Simulation summary

Compound, Theory, Smallest cross-interface atomic separation [Å], Potential step due to the interface dipole [eV]
CuGaTe2 (110) covered by hexagonal C (0001), r²SCAN+rVV10, 3.60, -0.20